Simulation summary

Within r²SCAN, PtHg2Bi (Cmce) is found to have a unit cell volume of 817.9 Å³ and a number of formula units Z of 8.

SnPbSe2 (P4/mmm) was studied in DFT-LDA, where its unit cell volume (Z = 1) equals 106.1 Å³.

AlTaCu2 (Fm-3m) was studied in r²SCAN, where its unit cell volume equals 221.8 Å³, its number of atoms in the cell equals 16 and its volume per atom equals 13.86 Å³.

Within rev-vdW-DF2, W4S3Se4Te (Cm) is found to have a unit cell volume (24 atoms) of 487.6 Å³.

Within r²SCAN, alpha-quartz BeF2 (P3121) (remark: doubtful) is found to have a unit cell volume (Z = 3) of 97.00 Å³.

Within MACE-MPA-0 (machine-learned potential), Mo4WNb (Cmm2) is found to have a unit cell volume (Z = 2) of 193.5 Å³.

Ag3SF6 (Cmc21) was studied in r²SCAN+rVV10, where its unit cell volume equals 578.0 Å³ and its number of formula units Z equals 4.

Within GGA-PBEsol, alpha-cristobalite-like CO2 (P41212) is found to have a unit cell volume of 90.18 Å³ and a number of atoms in the cell of 12.

Within GGA-PBEsol, Ni2PtFe3 (Cmmm) is found to have a unit cell volume (Z = 2) of 140.3 Å³.

silver indium telluride chalcopyrite was studied in r²SCAN, where its unit cell volume equals 544.8 Å³ and its number of atoms in the cell equals 16.

Within r²SCAN, MoHf4C4 (I4/m) is found to have a unit cell volume (18 atoms) of 237.4 Å³.

Within PET-OMat-S (machine-learned potential), Sn2CdPbTe4 (P2/m) is found to have a unit cell volume (8 atoms) of 260.4 Å³ and a volume per atom of 32.55 Å³.

Within r²SCAN, bismuth-V is found to have a unit cell volume of 62.31 Å³ and a number of atoms in the cell of 2.

Within MACE-MPA-0 (machine-learned potential), Sc4RbCs3S8 (R3m) is found to have a unit cell volume (hexagonal axes) of 1249 Å³, a number of formula units Z of 3 and a volume per atom of 26.03 Å³.

Within r²SCAN+SOC, Sc2SiSe (Cmcm) is found to have a unit cell volume of 306.8 Å³ and a number of atoms in the cell of 16.

Within DFT-LDA, half-Heusler HfIrBi (F-43m) is found to have a unit cell volume of 253.5 Å³ and a number of formula units Z of 4.

Al4LiCsSb2Te4 (P1) was studied in optB86b-vdW, where its unit cell volume (48 atoms) equals 1528 Å³.

Within BEEF-vdW, tungsten carbide (P63/mmc) is found to have a unit cell volume of 42.52 Å³ and a number of atoms in the cell of 4.

Within PET-OMat-S (machine-learned potential), lithium sulfide (Pnma) is found to have a unit cell volume of 173.2 Å³ and a number of atoms in the cell of 12.

Ga3In2P3S3 (Pmm2) was studied in GGA-PBEsol, where its unit cell volume (Z = 1) equals 250.4 Å³.

Within DFT-LDA, delta-tungsten mononitride is found to have a unit cell volume of 19.73 Å³ and a number of formula units Z of 1.

Within r²SCAN, BeSm2SrO5 (I4/mcm) is found to have a unit cell volume (36 atoms) of 446.0 Å³.

Within MACE-MPA-0 (machine-learned potential), Pt5Co (P4/mmm) is found to have a unit cell volume of 90.12 Å³, a number of atoms in the cell of 6 and a volume per atom of 15.02 Å³.

Within PET-OMat-S (machine-learned potential), Ta4CuNi2 (Cmmm) is found to have a unit cell volume of 209.3 Å³ and a number of atoms in the cell of 14.